DFT results

Crystal  Space group  Theory  Result
LaCu2Ga5  Immm  DFT-r2SCAN  resistivity–mean free path product along the worst axis 22.2 ×10⁻¹⁶ Ω m²
CaMoSe4  I41/a  DFT-HSE06  computed energy gap 0.7 eV
W2TeSe3  P-6m2  r2SCAN+rVV10  computed energy gap 0.9 eV
rhombohedral Ba₄Pt₂Cl  R3̄m, No. 166  r2SCAN+rVV10  R at λ = 450 nm 16 %; R at λ = 550 nm 15 %; R at λ = 633 nm 33 %; R at λ = 650 nm 38 %